{"compound": "Mg2Cd2TeS3", "space_group": "No. 26", "method": "r2SCAN+rVV10", "volume of the unit cell (16 atoms) [Å³]": 413.6}
{"compound": "CaMgGe", "space_group": "P63mc", "method": "DFT-r2SCAN", "volume of the unit cell [Å³]": 139.6, "number of atoms in the cell": 6, "volume per atom [Å³]": 23.27}
{"compound": "In3GaTe4", "space_group": "I-42m", "method": "DFT-r2SCAN", "volume of the unit cell (16 atoms) [Å³]": 514.8, "volume per atom [Å³]": 32.17}
{"compound": "MoCu2Ag", "space_group": "No. 123", "method": "MACE-MPA-0 (machine-learned potential)", "volume of the unit cell [Å³]": 57.58, "number of atoms in the cell": 4}
{"compound": "SnSi2Ge3", "space_group": "Imm2", "method": "PET-OMat-S+D3(BJ) (machine-learned potential)", "volume of the unit cell [Å³]": 281.8, "number of formula units Z": 2, "volume per atom [Å³]": 23.48}
{"compound": "Fe9Se10", "space_group": "P-1", "method": "DFT-PBEsol", "remark": "doubtful", "volume of the unit cell (Z = 1) [Å³]": 346.6}
{"compound": "RbMo2F6", "space_group": "No. 119", "method": "r2SCAN+U", "volume of the unit cell (Z = 2) [Å³]": 332.3, "volume per atom [Å³]": 18.46}
{"compound": "InGaTe", "space_group": "No. 63", "method": "r2SCAN+rVV10", "volume of the unit cell (12 atoms) [Å³]": 355.2, "volume per atom [Å³]": 29.60}